Calculated properties

Q: What does r²SCAN+U+rVV10 give for K2TlMoCl8 in P2/m?
A: The mean electron mass is 3.90 m_e.